| Compound | Symmetry | Method | Result |
|---|---|---|---|
| CuAu-ordered Ga2AsP | P-4m2 | revPBE+D3(BJ) | unit cell volume 84.77 Å³; number of formula units Z 1 |
| CdO9Sr3Ta2 | P-3m1 | DFT-r2SCAN | cell volume (15 atoms) 208.0 Å³; volume per atom 13.87 Å³ |
| Al2As3Ga2P | Fmm2 | PET-MAD-S 1.6 (machine-learned potential) | unit cell volume 711.6 Å³; number of atoms in the cell 32 |
| AgFSSr | P4/nmm | DFT-r2SCAN | cell volume V 150.7 Å³; number of atoms in the cell 8; volume per atom 18.84 Å³ |
| MoNb2Ru3 | P4/mmm | HSEsol | unit cell volume 89.26 Å³; number of formula units Z 1 |
| As3Rh4Sn | Imm2 | DFT-r2SCAN | volume of the unit cell (16 atoms) 263.5 Å³; volume per atom 16.47 Å³ |
| CTe2 | Pbcn | HSE06+D3 | unit cell volume 464.0 Å³; number of formula units Z 4; volume per atom 38.66 Å³ |
| Au2Pd3Ti | Cmmm | BEEF-vdW | unit cell volume (Z = 2) 197.6 Å³ |
| BaSnTe4Tl2 | P-42_1c | r2SCAN+rVV10 | cell volume 565.4 Å³; number of atoms in the cell 16 |
| AsNbP3W | Cm | rev-vdW-DF2 | conventional cell volume (Z = 2) 193.3 Å³ |
| HfO6Sr2Ti | P4/mmm | DFT-r2SCAN | conventional cell volume 129.6 Å³; number of atoms in the cell 10 |
| AlMo2W | Fm-3m | r2SCAN-L | unit cell volume (16 atoms) 248.6 Å³ |
| SrCuRuGe2 | I-4m2 | AM05 | unit cell volume 184.1 Å³; number of atoms in the cell 10 |
| CdGeLi2Se3Te | Cm | DFT-PBEsol | volume of the unit cell (16 atoms) 408.8 Å³ |
| InBPSb | Pmm2 | DFT-PBE | cell volume (4 atoms) 89.59 Å³; volume per atom 22.40 Å³ |
| KMnO2 | Cmcm | r2SCAN+rVV10 | cell volume V 261.6 Å³; number of atoms in the cell 16; volume per atom 16.35 Å³ |
| α-Ga2O3 | - | DFT-r2SCAN | conventional cell volume (hexagonal axes) 290.7 Å³; number of atoms in the cell 30 |
| O6P2Sr | P2_1 | r2SCAN+rVV10 | cell volume 999.4 Å³; number of formula units Z 8 |
| wurtzite GaN | P63mc | DFT-PBEsol | unit-cell volume 45.49 Å³; number of formula units Z 2 |
| KPrS2 | R-3m | DFT-PBEsol | cell volume (hexagonal axes) 321.5 Å³; number of formula units Z 3 |
| Al4Rh2Ru | R3m | PET-OMat-S (machine-learned potential) | cell volume (hexagonal axes) 309.4 Å³; number of formula units Z 3 |
| AsIrTe | P2_13 | r2SCAN+rVV10 | cell volume V (12 atoms) 236.5 Å³ |
| LaYPt2Ge4 | Immm | DFT-r2SCAN | conventional cell volume 640.6 Å³; number of atoms in the cell 32 |
| AsCl3Zn3 | Pm | WC | cell volume (7 atoms) 175.8 Å³ |
| AgSCO3F3 | R-3 | r2SCAN+D3(BJ) | unit cell volume (hexagonal axes, 54 atoms) 747.2 Å³; volume per atom 13.84 Å³ |
| Ag6BrClCr2O8 | P4mm | PET-MAD-S 1.6 (machine-learned potential) | unit-cell volume 291.7 Å³; number of formula units Z 1 |
| Al2HfZn | P4/mmm | r2SCAN+rVV10 | cell volume (4 atoms) 64.88 Å³ |
| Pb3SSe2 | C2/m | MACE-MPA-0 (machine-learned potential) | unit-cell volume (12 atoms) 350.8 Å³ |
| MgSiTe4Zn | I-4 | DFT-r2SCAN | volume of the conventional unit cell (14 atoms) 438.9 Å³ |
| AgScSe2 | P3m1 | r2SCAN+rVV10 | cell volume (Z = 1) 93.88 Å³; volume per atom 23.47 Å³ |
| Hf2S2Se4Ti | P3m1 | HSE06+D3 | unit cell volume 212.3 Å³; number of formula units Z 1 |
| AlCaGaPd5 | Fmm2 | DFT-PBEsol | unit cell volume (32 atoms) 494.6 Å³ |